Calculated properties

When Cs$_3$F$_2$Br in P$\bar{3}$m1, no. 164 (-4.5% (10$\bar{1}$0) biaxial strain) is calculated with PBEsol+D3, the computed energy band gap is 4.47 eV.
When Ba$_2$ZrF$_8$ in Pnma, no. 62 (start: r²SCAN) is calculated with GW (G0W0@r²SCAN), the computed energy band gap is 10.53 eV.
We ran HSE06 hybrid DFT on ZrPdSi in Pnma, no. 62 (pressure: 4 GPa) and found that its computed energy band gap is 0.00 eV.
We ran HSE06 hybrid DFT on Gd4Se3S4 in C2/m and found that its computed energy band gap is 2.63 eV.
When NaNb$_3$O$_8$ in C2/c, no. 15 is calculated with DD-r²SCANH, the computed energy band gap is 5.01 eV.
We ran HSE06+D3(BJ) on C$_6$Br$_3$F$_3$ in C2/c, no. 15 and found that its computed energy band gap is 4.06 eV.
When Na$_3$LiCoTeO$_6$ in C2, no. 5 is calculated with HSE06 hybrid DFT, the computed energy band gap is 3.43 eV.
When Co$_2$Ag$_3$Al$_3$ in P4/mmm, no. 123 is calculated with HSEsol, the computed energy band gap is 0.00 eV.